We ran DFT-PBEsol on α-CsCl and found that its static k value is 8.4. Experiment gives it a static permittivity of 7.2 (infrared reflectivity oscillator fit).
When Na<sub>4</sub>HgAs<sub>2</sub> in R-3m is calculated with r2SCAN+rVV10, the static k value is 9.1.
We ran r2SCAN+rVV10 on CsYCdSe3 in Cmcm and found that its static k value is 11.1.
We ran DFT-PBEsol on wurtzite BN and found that its static k value is 6.8. Experimentally, BN (phase not stated) has a static permittivity of 4.2 (ceramic, 298 K).
When half-Heusler ZrCoAs is calculated with DFT-PBEsol, the static k value is 26.6.
We ran DFT-PBEsol on InAl<sub>2</sub>As<sub>3</sub> in Imm2 (on the lattice of InAl2P3) (remark: doubtful) and found that its static k value is 11.9.
When c-BP (+2.25% biaxial strain in the (001) plane) is calculated with DFT-PBE, the static k value is 9.3. Experiment gives unstrained BP (cubic, F-43m) a static permittivity of 11 (298 K).
We ran DFT-r2SCAN on laurite (RuS<sub>2</sub>) and found that its static k value is 17.6.
When K2BeF4 in Pnma is calculated with r2SCAN+rVV10, the static k value is 6.1.
When NaSnP in R3m is calculated with DFT-r2SCAN, the static k value is 13.9.
When CsCaTaO4 in R-3 is calculated with DFT-r2SCAN, the static k value is 6.4.
We ran DFT-PBE on ScInN<sub>2</sub> in R-3m (+1% biaxial strain in the (0001) plane) and found that its static k value is 52.2.
We ran r2SCAN+rVV10 on NbO<sub>2</sub>(ClO<sub>2</sub>) in Cc and found that its static k value is 21.6.
When TeSe<sub>5</sub> in P1 (-2% uniaxial strain along [001]) is calculated with DFT-PBEsol (remark: doubtful), the static k value is 38.9.
We ran DFT-PBEsol on Zn<sub>2</sub>CdS<sub>3</sub> in Cmc2<sub>1</sub> and found that its static k value is 9.2.
We ran DFT-r2SCAN on TiO2(B) in C2/m and found that its static k value is 30.0. In the lab, TiO2 (phase not stated) shows a static permittivity of 100 (typical value).
We ran DFT-r2SCAN on rock-salt LiCl (-1% biaxial strain in the (001) plane) and found that its static k value is 11.8. In the lab, unstrained LiCl (Fm-3m) shows a static permittivity of 12 (table mostly at 300 K).
When MgZnO2 in R3m (+2.4% biaxial strain in the (0001) plane, other dimensions held) is calculated with r2SCAN+D3(BJ)-ATM, the static k value is 7.7.
When apatite-type Sr<sub>5</sub>(AsO<sub>4</sub>)<sub>3</sub>Cl is calculated with DFT-r2SCAN, the static k value is 10.1.
When BiTeCl in Pnma is calculated with r2SCAN+rVV10, the static k value is 40.9.
We ran DFT-PBE on Sn3SiO8 in R-3 (remark: doubtful) and found that its static k value is 27.6.
We ran DFT-PBEsol on Li2Sr6SbAsO12 in R-3 and found that its static k value is 13.8.
We ran DFT-HSE06 on CaMgGeO<sub>4</sub> in Pnma and found that its static k value is 7.6.
We ran DFT-PBEsol on Ba<sub>2</sub>AlTaO<sub>6</sub> in Fm-3m and found that its static k value is 22.9.
We ran DFT-PBEsol on InGaO<sub>3</sub> in R3c and found that its static k value is 14.9.
We ran DFT-PBE on HfSiO4 in P21/m (on the lattice of HfTiO4) and found that its static k value is 14.9. As measured, unstrained HfSiO4 (amorphous) has a static permittivity of 11.
We ran DFT-r2SCAN on CaGeP<sub>2</sub>S<sub>6</sub> in P2<sub>1</sub> and found that its static k value is 14.4.
We ran DFT-PBE on LiPF<sub>6</sub> in R-3 (+3% biaxial strain in the (0001) plane, other dimensions held) and found that its static k value is 7.7.
We ran DFT-PBEsol on Zr3SiO8 in P-43m and found that its static k value is 19.7.
When tetragonal ZrOS in P4/nmm (+1% biaxial strain in the (001) plane) is calculated with DFT (LDA) (remark: doubtful), the static k value is 21.3.
We ran DFT-r2SCAN on SrZrO<sub>3</sub> in P4mm and found that its static k value is 92.3. As measured, SrZrO3 (Pnma) has a static permittivity of 30 (ceramic, at 7 GHz).
We ran DFT-PBEsol on Ga<sub>6</sub>P<sub>5</sub>N in P31m (remark: doubtful) and found that its static k value is 13.0.